## Rb2Zr3OF12 (space group R-3m)
r2SCAN results
F_vib(50 K): 52 meV atom⁻¹
F_vib(100 K): 49 meV atom⁻¹
F_vib(200 K): 37 meV atom⁻¹
F_vib(298 K): 15 meV atom⁻¹
F_vib(600 K): -89 meV atom⁻¹
F_vib(1000 K): -284 meV atom⁻¹

## GaCrTeO6 (space group P42nm)
r2SCAN+U results
F_vib(50 K): 79 meV atom⁻¹
F_vib(100 K): 78 meV atom⁻¹
F_vib(200 K): 72 meV atom⁻¹
F_vib(298 K): 60 meV atom⁻¹
F_vib(600 K): -11 meV atom⁻¹
F_vib(1000 K): -159 meV atom⁻¹